AMSET (on r²SCAN's bands) gives orthorhombic perovskite lanthanum gallate a mobility of electrons in the cell of 75.8 cm²/(V s) and a mobility of holes in the cell of 7.1 cm²/(V s).